DFT results

crystal; space group; case; method; density of states within about 0.2 eV of the Fermi level [states/eV per atom]
Ta2Pd; Fmmm; (001) surface, 12.8 Å film; optB88-vdW; 0.985